DFT results

WC predicts that ZnPdP (space group F-43m) has a density of states within about 0.2 eV of the Fermi energy of 0.435 states/eV per atom and a mean Fermi velocity ⟨vF⟩ of 7.118 10⁵ m/s.
HSE predicts that ScRu3B2 (space group P6/mmm) (on the lattice of LuRu3B2) has a density of states within about 0.2 eV of the Fermi energy of 0.509 states/eV per atom.
GGA-PBEsol predicts that Sc3As2S (space group #164) ((0001) plane strained biaxially by +3.6%, remaining dimensions unchanged) has a density of states within about 0.2 eV of the Fermi energy of 0.332 states/eV per atom, an E_strained − E_unstrained of 31.58 meV per atom and an average in-plane stress (tensile positive) of 6.882 GPa.
mBEEF gives a (100) slab of WNi3 (space group #139) (7.1 Å thick) a density of states within about 0.2 eV of the Fermi energy of 0.675 states/eV per atom.
r²SCAN+rVV10 gives SrCaNi2Zn (space group #44) (same cell size and shape as SrCaPd2Zn) a density of states within about 0.2 eV of the Fermi energy of 0.552 states/eV per atom.
HSE predicts that a (110) slab of Ta3Ag2 (space group #139) (7.1 Å thick) has a density of states within about 0.2 eV of the Fermi energy of 0.486 states/eV per atom.
BLYP predicts that V4N3 (space group #139) has a density of states within about 0.2 eV of the Fermi energy of 0.627 states/eV per atom.
GGA-PBEsol predicts that Ca3Li4In2 (space group #12) has a density of states within about 0.2 eV of the Fermi energy of 0.439 states/eV per atom.